Calculated properties

* monoclinic In4AlP2Sb3 (No. 5): r2SCAN cell volume 479.8 Å³, number of formula units Z 2, volume per atom 23.99 Å³
* orthorhombic strontium zirconate (No. 26): r2SCAN conventional cell volume (Z = 2) 140.0 Å³
* PdCo2Si4 (R-3m): MACE-MPA-0 (machine-learned potential) conventional cell volume (hexagonal axes, Z = 3) 287.7 Å³, volume per atom 13.70 Å³
* trigonal ordered Sc0.5Al0.5N (No. 156): PET-OMAD-S (machine-learned potential) volume of the unit cell (4 atoms) 49.02 Å³
* Y2Pt (Pnma): r2SCAN volume of the unit cell 302.3 Å³, number of atoms in the cell 12, volume per atom 25.19 Å³
* monoclinic gallium tantalate (No. 12): r2SCAN+rVV10 unit cell volume 296.4 Å³, number of atoms in the cell 24
* trigonal YCuTe2 (No. 156): r2SCAN conventional cell volume (4 atoms) 112.7 Å³
* Fe5CoNi (R3m): PBEsol (remark: doubtful) volume of the unit cell (hexagonal axes) 213.1 Å³, number of formula units Z 3, volume per atom 10.15 Å³
* NaPbSi (P63/mmc): PBEsol unit cell volume (Z = 2) 137.0 Å³
* cubic ThPt63 (No. 225): r2SCAN volume of the conventional unit cell 3971 Å³, number of atoms in the cell 256
* monoclinic Sc3SbGa4O12 (No. 3): HSE06 cell volume V (Z = 1) 241.7 Å³
* rhombohedral Na2CaBe2F8 (No. 166): HSE06 volume of the unit cell (hexagonal axes) 437.0 Å³, number of formula units Z 3